Computed values

With r2SCAN, we obtain for Ni3Al3Si4 in Im-3m a unit cell volume of 532.0 Å³ and a number of atoms in the cell of 40.
With r2SCAN, we obtain for CuAlSe2 in R3m a unit cell volume (hexagonal axes, Z = 3) of 261.8 Å³.
Calculations on Ti4NiCd in P4/mmm with PBE yield a unit cell volume (Z = 1) of 99.90 Å³.
Calculations on VMoCl4 in P2/m with rev-vdW-DF2 yield a unit cell volume (Z = 1) of 114.4 Å³.
With r2SCAN, we obtain for Hf3PdC in Cmcm a unit cell volume (Z = 4) of 340.0 Å³.
With r2SCAN+rVV10, we obtain for LiSb5S8 in P-1 a unit cell volume of 676.5 Å³ and a number of atoms in the cell of 28.
With r2SCAN+rVV10, we obtain for ReBr4 in C2/m a unit cell volume (20 atoms) of 534.6 Å³.
Calculations on PdAu4 in C2/m with r2SCAN yield a unit cell volume (Z = 2) of 171.2 Å³.